Computed values

Calculations on Ge8S3Se4Te in R3m, No. 160 with PET-MAD-S 1.6 (machine-learned potential) yield a volume of the unit cell (hexagonal axes) of 1116 Å³, a number of atoms in the cell of 48 and a volume per atom of 23.26 Å³.
Calculations on KCN5O2 in Cc, No. 9 with hybrid DFT (HSE06) yield a cell volume of 528.6 Å³ and a number of formula units Z of 4.
Calculations on Sc4GeSe3 in Cmmm, No. 65 with HISS yield a cell volume of 326.4 Å³ and a number of formula units Z of 2.
Calculations on NiCr2S4 in C2/m, No. 12 with r²SCAN+rVV10 yield a volume of the conventional unit cell of 224.8 Å³ and a number of atoms in the cell of 14.
With HSE06+D3, we obtain for gallium monosulfide in R-3m, No. 166 a unit cell volume (hexagonal axes) of 250.8 Å³ and a number of atoms in the cell of 12.
With rVV10, we obtain for As4SOSe4 in Cm, No. 8 a unit cell volume (Z = 2) of 473.4 Å³ and a volume per atom of 23.67 Å³.
With DFT (r2SCAN), we obtain for Ti3AuN in Cmcm, No. 63 a unit cell volume of 282.2 Å³ and a number of atoms in the cell of 20.
Calculations on ZrWTi2Ge4 in I-4m2, No. 119 with PET-MAD-S 1.6 (machine-learned potential) yield a cell volume V (Z = 2) of 282.7 Å³.
Calculations on SrLa8Ir4 in C2/m with DFT (r2SCAN) yield a cell volume V of 931.8 Å³ and a number of formula units Z of 2.
Calculations on Ca3ZnO in Pm-3m, No. 221 with r²SCAN+rVV10 yield a cell volume V (Z = 1) of 109.5 Å³.
Calculations on SNF in P-42_1c, No. 114 with vdW-DF2 yield a cell volume V of 346.8 Å³ and a number of formula units Z of 8.
With r²SCAN+rVV10, we obtain for LaAcF6 in Pmmn a unit cell volume of 228.6 Å³ and a number of formula units Z of 2.
Calculations on TmLuO2(O2) in P-1 with r²SCAN+rVV10 yield a unit-cell volume (12 atoms) of 167.0 Å³.
With DFT (PBEsol), we obtain for CdHgTe2 in Pnma, No. 62 a unit cell volume of 646.4 Å³ and a number of formula units Z of 4.
With DFT (PBEsol), we obtain for In2NP in Pmc21 a unit cell volume (8 atoms) of 158.9 Å³ and a volume per atom of 19.86 Å³.
With PET-MAD-S 1.6 (machine-learned potential), we obtain for wurtzite gallium mononitride a volume of the unit cell of 45.48 Å³, a number of formula units Z of 2 and a volume per atom of 11.37 Å³.